[r2SCAN] Rh2SnBi (P-6m2): unscreened free-carrier plasma energy ħω_p = 6.40 eV, minimum Drude plasma frequency over polarization directions = 5.02 eV, lowest-energy plasmon = 15.80 eV, localised surface plasmon Q factor (−ε1/ε2) for 633 nm light = 0.38, solar absorptivity of the opaque material = 39 %, visible light transmission (VLT) through a 10 nm film = 35 %
[r²SCAN+rVV10] ZnGdCsTe3 (Cmcm, #63): principal EFG component Vzz at the Cs site = 3.23 ×10²¹ V/m², asymmetry parameter η of the Cs EFG tensor = 0.46, size of the Cs NMR quadrupolar coupling CQ = 0.268 MHz, highest Cs NQR frequency = 0.056 MHz, principal EFG component Vzz at the Gd site = 5.21 ×10²¹ V/m², asymmetry parameter η of the Gd EFG tensor = 0.22
[r2SCAN] AuNi2Zr2 (P4/mbm, #127): Ni–Ni nearest-neighbor distance = 2.46 Å, shortest Zr–Ni distance = 2.60 Å, shortest Ni–Au distance = 2.77 Å
[r2SCAN] Ag2Pt7La3 (R-3m, #166): heat of formation = -0.89 eV/atom
[r2SCAN] La2AgC3O9F (P-6m2, #187): wavenumber of the lowest-lying optical phonon at the Brillouin zone centre (negative if imaginary) = 67.10 1/cm, average ε∞ = 3.250, direction-averaged n(0) = 1.803, linear birefringence (e-ray index minus o-ray index) = -0.190
[HSE06] Ba2TiMnSe6 (P-3m1), (10-10) surface, 18.0 Å film (remark: not the ground state): calculated electronic band gap = 0.00 eV
[HSE06] GaLu5S9 (P-1, #2), zirconium on the lutetium site, Wyckoff 2i, at 0.36 0.16 0.77 in direct coordinates (remark: further charges may be stable): (+1/0) CTL above the VBM = 2.27 eV, (+1/0) CTL below the CBM = 0.48 eV
[HSE06+BSE] 2H-ZnS: index of refraction at 589 nm (excitons included) = 2.602; vs measured: ZnS (zincblende, F-43m): refractive index = 2.25 (at 10600 nm)